Simulation summary

tetragonal BiPd2Ti (space group No. 123) by r2SCAN => states at the Fermi level per eV per atom of its element (Ti 3d) 1.22, states at the Fermi level per eV per atom of its element (Pd 4d) 0.21, states at the Fermi level per eV per atom of its element (Bi 6s) 0.045, states at the Fermi level per eV per atom of its element (Bi 6p) 0.27